Computed values

MACE-MPA-0 (machine-learned potential) run on NbNiGe2Si2 in F222, no. 22 finished: unit cell volume = 349.9 Å³, number of atoms in the cell = 24
MACE-MPA-0 (machine-learned potential) run on RhInSn in Ima2, no. 46 finished: unit cell volume (Z = 4) = 240.9 Å³
r²SCAN run on La2Pd3Au4 in Fmmm, no. 69 finished: unit cell volume (Z = 4) = 721.4 Å³, volume per atom = 20.04 Å³
r²SCAN run on Sc5Pt4In in P4/mmm, no. 123 finished: unit cell volume = 187.4 Å³, number of atoms in the cell = 10
PBE run on Al2InN3 in Cmc21 finished: unit cell volume = 292.0 Å³, number of formula units Z = 4
r2SCAN+rVV10 run on Hf5Pt2Cu3In3Sn2 in C2, no. 5 finished: unit cell volume (30 atoms) = 602.7 Å³, volume per atom = 20.09 Å³
r²SCAN run on Ba2YGaO5 in Imma, no. 74 finished: unit cell volume (36 atoms) = 595.8 Å³
r²SCAN run on Sr8Fe2As2O7 in R-3m, no. 166 finished: unit cell volume (hexagonal axes) = 1028 Å³, number of formula units Z = 3